When orthorhombic PtI4 (Cmmm, No. 65) is calculated with rev-vdW-DF2, the formation energy per atom is -0.09 eV/atom. Measurements on PtI4 (phase not stated) find a formation enthalpy of -72.8 kJ/mol, or -0.151 eV/atom (298 K).